With r2SCAN, we obtain for AgO₆WZn₂ (space group No. 12) an elastic stiffness C11 of 243 GPa, an elastic stiffness C12 of 126 GPa, an elastic stiffness C13 of 104 GPa, an elastic stiffness C22 of 267 GPa, an elastic stiffness C23 of 82.5 GPa and an elastic stiffness C33 of 155 GPa.

With r2SCAN, we obtain for CaMg9Al3 (space group C2/m) an elastic stiffness C11 of 81.4 GPa, an elastic stiffness C12 of 28.1 GPa, an elastic stiffness C13 of 29.3 GPa, an elastic stiffness C22 of 77.8 GPa, an elastic stiffness C23 of 25.2 GPa and an elastic stiffness C33 of 81.3 GPa.

With r²SCAN+U+rVV10 and PBEsol+U, we obtain for Se₈V₃W (space group No. 8) an elastic stiffness C11 of 40.9 GPa, an elastic stiffness C12 of 13.0 GPa, an elastic stiffness C13 of 13.0 GPa, an elastic stiffness C22 of 136 GPa, an elastic stiffness C23 of 35.5 GPa and an elastic stiffness C33 of 133 GPa.

With r2SCAN, we obtain for O₁₂Pr₃Sb₅ (space group No. 217) an elastic stiffness C11 of 122 GPa, an elastic stiffness C12 of 31.5 GPa and an elastic stiffness C44 of 38.3 GPa.

With r²SCAN+rVV10, we obtain for C10H6Cl4O2P2 (space group P21) an elastic stiffness C11 of 16.0 GPa, an elastic stiffness C12 of 9.9 GPa, an elastic stiffness C13 of 7.9 GPa, an elastic stiffness C22 of 19.5 GPa, an elastic stiffness C23 of 7.5 GPa and an elastic stiffness C33 of 16.8 GPa.

With r2SCAN, we obtain for potassium tetrahydrogallate (space group No. 62) an elastic stiffness C11 of 22.7 GPa, an elastic stiffness C12 of 12.6 GPa, an elastic stiffness C13 of 5.1 GPa, an elastic stiffness C22 of 21.9 GPa, an elastic stiffness C23 of 5.9 GPa and an elastic stiffness C33 of 27.5 GPa.

With r2SCAN, we obtain for AuPt₂Sn₆ (space group No. 162) an elastic stiffness C11 of 89.3 GPa, an elastic stiffness C12 of 76.3 GPa, an elastic stiffness C13 of 72.4 GPa, an elastic stiffness C33 of 93.3 GPa, an elastic stiffness C44 of 39.2 GPa and an elastic stiffness C15 of 7.9 GPa.

Calculations on C₃₂H₂₄Br₄N₈O₁₀Zn (space group No. 2) with r²SCAN+rVV10 yield an elastic stiffness C24 of 7.7 GPa, an elastic stiffness C25 of -0.9 GPa, an elastic stiffness C26 of 0.8 GPa, an elastic stiffness C34 of 10.4 GPa, an elastic stiffness C35 of 2.8 GPa and an elastic stiffness C36 of 2.3 GPa.

Calculations on Ag₂Cr₂PdS₆ (space group No. 12) with r2SCAN yield an elastic stiffness C44 of 2.0 GPa, an elastic stiffness C55 of 6.9 GPa, an elastic stiffness C66 of 36.4 GPa, an elastic stiffness C15 of 8.4 GPa, an elastic stiffness C25 of 5.0 GPa and an elastic stiffness C35 of 27.4 GPa.

Calculations on O₆Sc₃Zr (space group No. 11) with r2SCAN yield an elastic stiffness C11 of 339 GPa, an elastic stiffness C12 of 109 GPa, an elastic stiffness C13 of 149 GPa, an elastic stiffness C22 of 342 GPa, an elastic stiffness C23 of 129 GPa and an elastic stiffness C33 of 354 GPa.

Calculations on AlAuSrZn₂ (space group No. 107) with r2SCAN yield an elastic stiffness C11 of 108 GPa, an elastic stiffness C12 of 24.7 GPa, an elastic stiffness C13 of 60.9 GPa, an elastic stiffness C33 of 89.4 GPa, an elastic stiffness C44 of 25.5 GPa and an elastic stiffness C66 of 15.8 GPa.

Calculations on Nb2CrFe (space group Fm-3m) with r2SCAN yield an elastic stiffness C11 of 361 GPa, an elastic stiffness C12 of 116 GPa and an elastic stiffness C44 of 62.5 GPa.

With r2SCAN, we obtain for FP₅Y₆ (space group No. 12) an elastic stiffness C11 of 154 GPa, an elastic stiffness C12 of 43.2 GPa, an elastic stiffness C13 of 52.1 GPa, an elastic stiffness C22 of 154 GPa, an elastic stiffness C23 of 51.5 GPa and an elastic stiffness C33 of 146 GPa.

With r2SCAN, we obtain for GeIn₇O₈Pt (space group No. 216) an elastic stiffness C11 of 224 GPa, an elastic stiffness C12 of 75.5 GPa and an elastic stiffness C44 of 42.4 GPa.

Calculations on ZrZn2Al (space group P4/mmm) with r2SCAN yield an elastic stiffness C11 of 198 GPa, an elastic stiffness C12 of 68.7 GPa, an elastic stiffness C13 of 66.3 GPa, an elastic stiffness C33 of 188 GPa, an elastic stiffness C44 of 85.5 GPa and an elastic stiffness C66 of 93.4 GPa.

With r2SCAN, we obtain for N₂STi₂ (space group No. 164) an elastic stiffness C11 of 297 GPa, an elastic stiffness C12 of 143 GPa, an elastic stiffness C13 of 113 GPa, an elastic stiffness C33 of 299 GPa, an elastic stiffness C44 of 106 GPa and an elastic stiffness C14 of 30.8 GPa.